Calculations on ScGaAl2N4 (space group Cm) with DFT (LDA) yield a unit cell volume of 182.0 Å³ and a number of formula units Z of 2.
Calculations on Ba1 Ca1 Cd1 Sb2 (space group Cmc2_1) with DFT (r2SCAN) yield a unit cell volume (20 atoms) of 669.2 Å³ and a volume per atom of 33.46 Å³.
With DFT (PBEsol), we obtain for anglesite (lead(II) sulfate) (space group Pnma) a unit cell volume of 316.6 Å³, a number of formula units Z of 4 and a volume per atom of 13.19 Å³.
With HSE06+D3, we obtain for Br6 Ge1 Ti1 (space group R3) a unit cell volume (hexagonal axes, Z = 3) of 676.3 Å³.
Calculations on Mg2 Se8 Ti3 (space group P2_13) with r²SCAN+rVV10 yield a unit cell volume (52 atoms) of 1214 Å³.
With PET-OMat-S (machine-learned potential), we obtain for B5 N4 P1 (space group Imm2) a unit cell volume (Z = 2) of 139.0 Å³.
Calculations on RbZnCdBO3Cl2 (space group R3) with DFT (LDA) yield a unit cell volume (hexagonal axes) of 587.8 Å³ and a number of formula units Z of 3.
With DFT (PBEsol), we obtain for Co2 Ge1 Ni1 Si1 (space group P-6m2) a unit cell volume of 59.66 Å³ and a number of atoms in the cell of 5.
With DFT (r2SCAN), we obtain for Mg2 Nb3 W5 (space group R-3m) a unit cell volume (hexagonal axes) of 508.8 Å³ and a number of atoms in the cell of 30.
Calculations on low-cristobalite gallium orthophosphate with SCAN yield a unit cell volume of 329.8 Å³ and a number of atoms in the cell of 24.
Calculations on Ga2GeS (space group I-42d) with DFT (r2SCAN) yield a unit cell volume (16 atoms) of 353.0 Å³.
Calculations on H3OBr (space group R3m) with DFT (LDA) (remark: doubtful: it relaxed to a cell whose proportions differ from the given one's by over 8%) yield a unit cell volume (hexagonal axes, 15 atoms) of 177.1 Å³.
Calculations on Ag1 Al4 Cu3 O8 (space group R-3m) with AM05 yield a unit cell volume (hexagonal axes) of 489.4 Å³ and a number of formula units Z of 3.
Calculations on Ge2Sc2Te5 (space group P-3m1) with rev-vdW-DF2 yield a unit cell volume (9 atoms) of 256.9 Å³.
With DFT (PBE), we obtain for cadmium silicon arsenide (CdSiAs2) (space group R3m) a unit cell volume (hexagonal axes, 12 atoms) of 308.6 Å³ and a volume per atom of 25.72 Å³.
With DFT (LDA), we obtain for chalcopyrite cadmium germanium arsenide (space group I-42d) a unit cell volume of 389.1 Å³, a number of formula units Z of 4 and a volume per atom of 24.32 Å³.